Computed values

Sr2Pd2ZnGa (space group Ibam, No. 72)
functional: r2SCAN meta-GGA
optical absorption per unit volume of a small spherical particle in water between 400 and 700 nm: 31 μm²/μm³
optical absorption per unit volume of a small spherical particle in water between 700 and 1350 nm: 4.4 μm²/μm³